Simulation summary

## Zr₂TiAg₃Zn₃In₃ [Cmm2]
DFT (r2SCAN) results
conventional cell volume: 440.0 Å³
number of formula units Z: 2

## B26C [P-42m]
SCAN results
conventional cell volume (54 atoms): 385.6 Å³